orthorhombic TaLaO4 (-1% uniaxial strain along [010]) was studied in r2SCAN, where its largest La–ligand distance in the first coordination shell equals 2.883 angstrom and its average strain perpendicular to the loading direction equals 0.205 %.